{"formula": "Lu₂S", "sg": "P6₃mc, no. 186", "xc": "DFT-PBEsol", "density of states within about 0.2 eV of the Fermi energy [states/eV per atom]": 0.725, "modulus of rigidity (Hill average) [GPa]": 36.25, "modulus of elasticity (Hill average) [GPa]": 93.84, "elastic stiffness constant C11 [GPa]": 120.9, "elastic stiffness constant C12 [GPa]": 54.51, "elastic stiffness constant C13 [GPa]": 51.29}